First-principles data

Formula  Symmetry  Method  Remark  Result
Ag₃Yb₅  No. 140  r2SCAN meta-GGA  -  total spin moment 0.00 μB/formula unit
SnEu₂Sr₂F₁₀  No. 139  r2SCAN meta-GGA  -  net magnetic moment 13.94 μB per formula unit
2H-SnS₂  -  r2SCAN meta-GGA  -  magnetic moment 0.00 μB/formula unit
AlCr₄  No. 87  r2SCAN meta-GGA  -  magnetic moment per formula unit 0.00 μB
Ni₂TbSi₂  No. 139  r2SCAN meta-GGA  4f moments left out  total spin moment per formula unit 0.00 μB
PtIr₃Rh₄Mn₄Si₄  No. 215  r2SCAN meta-GGA  another spin order may be lower  total magnetic moment 20.11 μB per formula unit
VNaF₆  No. 149  r2SCAN meta-GGA  -  total spin moment 0.00 μB/formula unit
Ta₂C  No. 60  r2SCAN meta-GGA  -  magnetic moment 0.00 μB per formula unit
YCu2As2  P4/nmm  r2SCAN meta-GGA  -  total magnetic moment 0.00 μB per formula unit
PuCs₄O₅  No. 79  r2SCAN+rVV10  -  total spin moment 0.00 μB/formula unit
LuOBr  P4/nmm  r2SCAN meta-GGA  -  total spin moment 0.00 μB per formula unit
ScK₃F₆  No. 206  r2SCAN+rVV10  -  magnetic moment 0.00 μB/formula unit
Ni₄CoFe₅  No. 65  DFT (PBEsol)  another spin order may be lower  net magnetic moment per formula unit 16.90 μB
SnTiO₃  No. 182  r2SCAN+rVV10  -  total magnetic moment 0.00 μB/formula unit
Ni₅PdFeMn  No. 123  DFT (PBEsol)  doubtful; another spin order may be lower  net magnetic moment 4.71 μB/formula unit
Nb₃GaO₉  No. 26  r2SCAN meta-GGA  -  net moment 0.00 μB/formula unit
RhAu7  Fm-3m  r2SCAN meta-GGA  -  net magnetic moment 0.00 μB per formula unit
Cu₂CaNaO₄  No. 38  r2SCAN+rVV10  -  net magnetic moment 0.00 μB/formula unit
1T-CrTe₂  -  rSCAN  -  magnetic moment 2.56 μB/formula unit
ZnCdSi₂P₄  No. 82  HSE06 hybrid DFT  -  total magnetic moment 0.00 μB per formula unit
Ga₂Be₄Ge₃SiN₁₀  No. 5  r2SCANh  -  magnetic moment 0.00 μB per formula unit
Be₂Co₂Sm  No. 139  r2SCAN meta-GGA  4f moments left out  net moment per formula unit 0.00 μB
Nb4P3N  C2/m  r2SCAN+rVV10  -  net magnetic moment 0.00 μB per formula unit
NiLa₂P₂  No. 194  r2SCAN meta-GGA  -  magnetic moment 0.00 μB/formula unit
WAlNa₂O₅F  No. 74  r2SCAN meta-GGA  -  net magnetic moment 0.00 μB per formula unit
Al₈Mn₄U  No. 139  r2SCAN+SOC  doubtful  net moment 7.54 μB/formula unit
Y3Si2  P4/mbm  r2SCAN meta-GGA  -  magnetic moment per formula unit 0.69 μB
Nb₂Zr₆O₁₇  No. 5  r2SCAN meta-GGA  -  magnetic moment 0.00 μB/formula unit
Ni₃TeO₆  No. 146  r2SCANh  the magnetic order is undecided  total magnetic moment 0.00 μB/formula unit
Al₄RuCr₃  No. 123  r2SCAN+rVV10  another spin order may be lower  net moment 9.34 μB per formula unit
NiCN2  P-6m2  DFT-LDA  -  total magnetic moment 0.00 μB/formula unit
Cr₂KF₇  No. 65  MGGAC  not the ground state  net magnetic moment 6.00 μB/formula unit